First-principles data

Q: What does SevenNet-0 (machine-learned potential) give for YSiO [R-3m, No. 166]?
A: The cell volume (hexagonal axes, Z = 6) is 303.7 Å³.

Q: What does r2SCAN+D3(BJ) give for Sr4Se3S [Pm-3m, No. 221]?
A: The cell volume is 236.8 Å³ and the number of formula units Z is 1.

Task: estimate the SevenNet-0 (machine-learned potential) result for Hf2RuPt [Pmmm] (remark: doubtful: it relaxed to a cell whose proportions differ from the given one's by over 8%).
Answer: cell volume (4 atoms) 70.41 Å³

Task: estimate the PBEsol result for Pt2Rh [P-3m1, No. 164].
Answer: cell volume 43.58 Å³ and number of atoms in the cell 3

Q: What does r2SCAN+rVV10 give for vacancy-ordered double perovskite Cs2SnBr6 [Fm-3m]?
A: The cell volume (Z = 4) is 1257 Å³ and the volume per atom is 34.91 Å³.

Q: What does LDA give for antifluorite Na2Se [Fm-3m]?
A: The cell volume (12 atoms) is 293.4 Å³.

Q: What does PBE give for ST12 Si?
A: The cell volume is 220.3 Å³, the number of atoms in the cell is 12 and the volume per atom is 18.36 Å³.

Task: estimate the r2SCAN result for Ga4TiO8 [C2/m].
Answer: cell volume (26 atoms) 292.3 Å³

Q: What does PET-MAD-S 1.6 (machine-learned potential) give for Y5LaSb6 [C2/m, No. 12]?
A: The cell volume is 737.3 Å³ and the number of formula units Z is 2.

Q: What does HSE06 give for CoBaS2O8 [C2/m, No. 12]?
A: The cell volume (24 atoms) is 341.4 Å³.

Task: estimate the PBEsol result for RhTi2 [Fd-3m, No. 227].
Answer: cell volume (Z = 8) 353.3 Å³

Q: What does r2SCAN give for beta-GaO2H [Pmn2_1, No. 31]?
A: The cell volume (Z = 2) is 62.80 Å³.